DFT results

| crystal | space group | system | method | remark | result |
|---|---|---|---|---|---|
| ZnPd2PtO6 | No. 65 | for T = 600 K | r²SCAN | - | frequency below which phonons contribute 50% of κL 68 cm-1; frequency below which phonons contribute 90% of κL 329 cm-1 |
| ordered SrTe0.5S0.5 | No. 194 | - | r2SCAN+rVV10 | - | average volume per atom 32.0 Å³/atom |
| Mg3HfZr2N6 | No. 12 | - | r²SCAN | - | energy above the hull (EAH) 13 meV atom⁻¹; crystal binding energy relative to isolated atoms 5.92 eV per atom; density ρ 6.30 g/cm³; energy of formation including the spin-orbit interaction -1.620 eV per atom |
| Mg2MnTaO6 | P1 | - | HSE | - | theoretical energy gap 2.56 eV |
| NbSbO4 | No. 33 | conduction electrons | HSE06+SOC | - | Seebeck coefficient (1e+18 cm⁻³ doping, 900 K) -832 uV/K; Seebeck coefficient (1e+19 cm⁻³ doping, 900 K) -634 uV/K; Seebeck coefficient (1e+20 cm⁻³ doping, 900 K) -435 uV/K; Seebeck coefficient (1e+21 cm⁻³ doping, 900 K) -237 uV/K |
| BaCa2MgRh | No. 123 | - | r²SCAN | - | average volume per atom 32.9 Å³/atom |
| Hf4Cu2Zn5 | No. 10 | - | r²SCAN | - | optical reflectivity R at 450 nm 50 %; optical reflectivity R at 550 nm 53 %; optical reflectivity R at 633 nm 60 %; optical reflectivity R at 650 nm 60 % |
| AlB2 (10-12) [P6/mmm]/Sr3As4 (010) [Fdd2] junction | - | - | r2SCAN+rVV10 | this method failed a lab check: work of separation | W_sep 1.11 J/m² |